First-principles data

We ran HSE06 on Fe1 Mn2 Pt9 (P-3m1) and found that its cell volume V (12 atoms) is 179.2 Å³ and its volume per atom is 14.93 Å³.
We ran r2SCAN+U on Co1 Li3 Mn2 O6 (C2) and found that its unit cell volume (24 atoms) is 213.4 Å³.